Simulation summary

1. Fe$_6$CoGe (P4/mmm): r2SCAN conventional cell volume 94.96 Å³, number of formula units Z 1
2. Cs3HoBr6 (Fm-3m): SevenNet-l3i5 (machine-learned potential) conventional cell volume (Z = 4) 1907 Å³
3. Li$_3$As (trilithium arsenide) (Pm-3n): vdW-DF2 unit cell volume (Z = 2) 122.9 Å³, volume per atom 15.36 Å³
4. VHf$_2$MoC$_4$ (Pmmm): r2SCAN cell volume V 88.41 Å³, number of atoms in the cell 8, volume per atom 11.05 Å³
5. B2 nickel monoaluminide: PET-MAD-S 1.6 (machine-learned potential) conventional cell volume 23.47 Å³, number of atoms in the cell 2
6. Sc$_2$PN (P4/mmm): r2SCAN cell volume V (Z = 1) 61.23 Å³, volume per atom 15.31 Å³
7. Al$_2$GaN$_2$As (P3m1): MS-B86bl cell volume 83.89 Å³, number of formula units Z 1
8. 15R-SiC (R3m): MEAM (force field) cell volume (hexagonal axes) 310.6 Å³, number of atoms in the cell 30
9. W$_5$AuBi (P3m1): r2SCAN cell volume V (Z = 11) 1443 Å³
10. Bi$_2$IrFeO$_6$ (P4mm): PBE unit cell volume (Z = 1) 135.0 Å³
11. Li$_2$CuBeP$_2$ (P-4m2): r2SCAN conventional cell volume 80.70 Å³, number of atoms in the cell 6
12. Mg$_2$Ti$_4$CN (P-3m1): PBEsol unit-cell volume (Z = 1) 118.0 Å³
13. TiVGeC (P6$_3$mc): r2SCAN volume of the unit cell (Z = 2) 99.92 Å³, volume per atom 12.49 Å³
14. Nb$_2$W$_3$Mo$_2$ (C2/m): MACE-MPA-0 (machine-learned potential) unit cell volume (14 atoms) 231.0 Å³
15. SrAu$_2$Zn$_2$ (P4/nmm): MACE-MPA-0 (machine-learned potential) cell volume V (10 atoms) 220.5 Å³, volume per atom 22.05 Å³
16. MgZn$_5$S$_2$Se$_2$Te$_2$ (P1): PBEsol cell volume (12 atoms) 282.7 Å³
17. ordered Cd$_{0.5}$Hg$_{0.5}$S$_{0.5}$Se$_{0.5}$ (P3m1): MS-B86bl volume of the conventional unit cell 112.1 Å³, number of atoms in the cell 4
18. PbZrO$_4$ (P2/c): r²SCAN+rVV10 unit cell volume (Z = 2) 156.4 Å³
19. ordered CuIn$_{0.5}$Ga$_{0.5}$Se$_{1.5}$S$_{0.5}$ (P1): HISS unit cell volume 178.5 Å³, number of atoms in the cell 8, volume per atom 22.31 Å³
20. TaNiCu (P-6m2): LDA volume of the conventional unit cell (3 atoms) 37.78 Å³
21. Bi$_2$Te$_3$ (bismuth(III) telluride) (P-3c1): optB86b-vdW unit cell volume 2553 Å³, number of atoms in the cell 70
22. ordered Sc$_{0.6}$In$_{0.4}$N (Immm): PET-OMAD-S (machine-learned potential) conventional cell volume (20 atoms) 234.3 Å³, volume per atom 11.71 Å³
23. Ti$_2$NbCN$_2$ (Imm2): MACE-MPA-0 (machine-learned potential) cell volume 120.8 Å³, number of formula units Z 2
24. Zn$_2$InCrS$_5$ (P3m1): r²SCAN+rVV10 conventional cell volume 182.6 Å³, number of formula units Z 1
25. GePb$_4$C (P3m1): r2SCAN conventional cell volume 165.1 Å³, number of atoms in the cell 6
26. Fe8Zn2C (Cmmm): r2SCAN unit cell volume (Z = 2) 252.1 Å³, volume per atom 11.46 Å³
27. Ta$_2$VRh (P4/mmm): AM05 unit-cell volume 61.49 Å³, number of atoms in the cell 4
28. MnFe$_2$Ni$_3$ (P2/m): MEAM (force field) unit cell volume (6 atoms) 69.40 Å³, volume per atom 11.57 Å³
29. BaCdSb$_2$ (I4/mmm): r²SCAN+rVV10 unit cell volume 509.0 Å³, number of formula units Z 4
30. HfSnTi$_2$O$_8$ (P2): PBE unit cell volume (12 atoms) 156.3 Å³
31. Ag$_2$ZnSiS$_4$ (C2): HSE06 unit cell volume (Z = 2) 337.2 Å³
32. Mg$_2$ZrGeO$_6$ (R3): TPSS unit cell volume (hexagonal axes, 30 atoms) 322.3 Å³